1. La(111) on B-ended TiB2(0001) (aluminium diboride structure): r2SCAN+rVV10 W_sep 4.33 J m⁻², work of adhesion W_ad (at most 2γ_metal) 1.70 J m⁻², contact angle 0 deg, equilibrium interface separation d_eq 2.27 Å
2. Zr (0001) in contact with SnO2 (110) (rutile structure): r2SCAN+rVV10 (remark: this method failed its lab check) W_sep 3.34 J m⁻², work of adhesion W_ad (at most 2γ_metal) 3.34 J m⁻², contact angle 44 deg
3. Ag (110) (Fm-3m) grown on Co2MnSn (110) (Fm-3m): r2SCAN+rVV10 W_sep 2.39 J m⁻², smallest cross-interface atomic separation 2.59 Å, work function difference (Ag minus Co2MnSn) -0.41 eV
4. P213 RuSi(110) on Fm-3m Rb2Se(110): r2SCAN+rVV10 W_sep 0.86 J m⁻², smallest cross-interface atomic separation 2.41 Å, dipole potential step across the interface 3.54 eV
5. Co2MnSi (211) (Fm-3m) grown on TiSi2 (001) (Fddd): r2SCAN+rVV10 W_sep 4.39 J m⁻², smallest cross-interface atomic separation 2.24 Å, work function difference (Co2MnSi minus TiSi2) 0.67 eV
6. Fm-3m Ar(100) on Fm-3m LiCl(100): r2SCAN+rVV10 W_sep 0.108 J m⁻², smallest cross-interface atomic separation 3.73 Å, dipole potential step across the interface -0.0475 eV
7. PdCoO2 (0001) (R-3m) grown on As2Te3 (100) (C2/m): r2SCAN+rVV10 (remark: this method failed a lab check: work of separation) W_sep 2.78 J m⁻²
8. W (110) in contact with Zr-terminated Zr2SnC (0001) (211 MAX structure): r2SCAN+rVV10 W_sep 4.68 J m⁻², work of adhesion W_ad (at most 2γ_metal) 4.68 J m⁻², contact angle 78.7 deg, equilibrium interface separation d_eq 2.56 Å
9. Pm-3m PbTiO3(100) on Fm-3m LiBr(100): r2SCAN+rVV10 W_sep 0.81 J m⁻², smallest cross-interface atomic separation 2.19 Å, dipole potential step across the interface -1.46 eV
10. R-3m CdCN2(11-20) on Pmc21 AlInN2(100) [wurtzite (11-20)]: r2SCAN+rVV10 W_sep 1.52 J m⁻², smallest cross-interface atomic separation 2.05 Å, dipole potential step across the interface -2.06 eV
11. Pmmn Cu3Sn(100) on I41/amd TiO2(101): r2SCAN+rVV10 (remark: this method failed a lab check: work of separation) W_sep 0.490 J m⁻²
12. Fm-3m HfN(100) on Pmc21 AlInN2(010) [wurtzite (10-10)]: r2SCAN+rVV10 (remark: this method failed a lab check: work of separation) W_sep 2.52 J m⁻²